DFT results

r2SCAN predicts that a (010) slab of Ni2Co3O8 (space group Imm2) has a surface energy of 1.4 J/m².
r2SCAN gives Ti2CrIr (space group P4/mmm) a net moment of 0.2 μB per atom.